DFT results

* BeLiP (P6₃/mmc): GGA-PBEsol B0 58 GPa
* magnesium ferrite (Cmcm): r2SCAN+U elastic constant C44 113 GPa, elastic constant C55 32.6 GPa, elastic constant C66 69.9 GPa
* NaO₅PbTa (C2/c): r²SCAN electron m* (∥ b) 0.30 m_0, electron mass 4° off the [101] direction 0.32 m_0, electron mass 2° off the [101̄] direction 0.61 m_0
* Cmc2₁ Ge₂ON₂(110)/F4̄3m AlP(110) heterointerface: r2SCAN+rVV10 with HSE06 band edges VBO (Ge₂ON₂ relative to AlP) -1.69 eV, CBO (Ge₂ON₂ relative to AlP) 0.499 eV
* Ni5SnP (P4/mmm): r²SCAN B0 194 GPa
* Cu₂Se₂Te (C2/m): r2SCAN+rVV10 heat of formation 0.03 eV/atom
* Hf₂Se₇TeZr₂ (Pm), ε_[100] = +1.5%, uniaxial: HSE06+D3 cell volume per atom 26.7 Å³/atom
* BrCl₃O₄Pb₄Sr₂ (P1), -3% biaxial (001) strain at constant perpendicular cell length: r2SCAN+rVV10 CBM effective mass 0.57 m_0